Calculated properties

orthorhombic GaGd<sub>4</sub>S<sub>9</sub>Sb in Aea2
functional: BLYP
cell volume V: 2942 Å³
number of atoms in the cell: 120

orthorhombic BiO<sub>4</sub>Ta in Pnna
functional: MACE-MPA-0 (machine-learned potential)
unit cell volume (24 atoms): 347.6 Å³
volume per atom: 14.48 Å³

tetragonal Al<sub>2</sub>BeS<sub>4</sub> in I-4
functional: r2SCAN
unit cell volume (14 atoms): 267.8 Å³

tetragonal HfRh<sub>2</sub>Sn in I4/mmm
functional: r2SCAN
unit-cell volume: 133.4 Å³
number of formula units Z: 2
volume per atom: 16.68 Å³